{"compound": "Ca2CuAu4Ga3", "space_group": "No. 115", "method": "r²SCAN", "CIE 1976 lightness": 86, "CIELAB a*": -1, "CIELAB yellow-blue coordinate b*": 5, "C* value in CIELAB color space": 5}
{"compound": "Ba3Pd2Sn2", "space_group": "No. 57", "method": "r²SCAN", "calculated band gap with SOC [eV]": 0.00}
{"compound": "NaBH4", "space_group": "No. 137", "method": "r²SCAN", "volume [A^3/atom]": 8.8}
{"compound": "Y3Pd2Pt", "space_group": "No. 11", "method": "r²SCAN", "remark": "metallic, and in good metals electrons carry most of the heat", "Pugh's ratio B/G": 3.10, "longitudinal sound velocity [km/s]": 4.05, "shear sound velocity [km/s]": 1.93, "average speed of sound [km/s]": 2.17, "ΘD [K]": 229, "lower limit of lattice thermal conductivity [W m⁻¹ K⁻¹]": 0.56}